Computed values

formula, space group, theory, result
PbBi4S7, Cm, r2SCAN+rVV10, mean Pb Bader volume 24.6 Å³; mean Bi Bader volume 22.2 Å³; mean S Bader volume 28.1 Å³
tetragonal WMnPd14, P4/mmm, r²SCAN, mean W Bader volume 13.6 Å³; mean Mn Bader volume 10.5 Å³; mean Pd Bader volume 15.3 Å³
C23H16O, P-1, r2SCAN+rVV10, mean C Bader volume 10.8 Å³; mean H Bader volume 6.6 Å³; mean O Bader volume 18.7 Å³
monoclinic BeSb2, C2/c, r2SCAN+rVV10, mean Be Bader volume 3.5 Å³; mean Sb Bader volume 37.0 Å³
BaNiIn3, I4mm, r²SCAN, mean Ba Bader volume 27.4 Å³; mean Ni Bader volume 19.6 Å³; mean In Bader volume 27.4 Å³
rhombohedral MgCd4Te5, R3m, r2SCAN+rVV10, mean Mg Bader volume 7.7 Å³; mean Cd Bader volume 24.6 Å³; mean Te Bader volume 47.6 Å³
Cu2MgSnTe4, I-4, r2SCAN+rVV10, mean Cu Bader volume 17.1 Å³; mean Mg Bader volume 7.6 Å³; mean Sn Bader volume 26.6 Å³; mean Te Bader volume 41.9 Å³
orthorhombic YSc5Rh6, Cmmm, r²SCAN, mean Y Bader volume 13.5 Å³; mean Sc Bader volume 10.3 Å³; mean Rh Bader volume 23.4 Å³
cubic V6WGe, Pm-3, r²SCAN, mean V Bader volume 11.5 Å³; mean W Bader volume 21.7 Å³; mean Ge Bader volume 18.8 Å³
cubic Na3PS4, -, r²SCAN, mean Na Bader volume 9.9 Å³; mean P Bader volume 10.4 Å³; mean S Bader volume 32.4 Å³
orthorhombic KTa5O13, Pbcm, r²SCAN, mean K Bader volume 20.1 Å³; mean Ta Bader volume 9.2 Å³; mean O Bader volume 14.2 Å³
rhombohedral Sc2Cu2Zn15, R-3m, r²SCAN, mean Sc Bader volume 12.8 Å³; mean Cu Bader volume 14.6 Å³; mean Zn Bader volume 14.9 Å³